Calculated properties

SevenNet-l3i5 (machine-learned potential) run on Al7As3Sb4 (R3m, No. 160) finished: unit cell volume (hexagonal axes) = 1149 Å³, number of formula units Z = 3
r²SCAN run on WReB4 (Pmmn) finished: unit cell volume (12 atoms) = 111.5 Å³